First-principles data

Crystal; Symmetry; Functional; Cell volume [Å³]; Number of atoms in the cell
MgZrN2; I4_1/amd; r2SCAN; 183.0; 16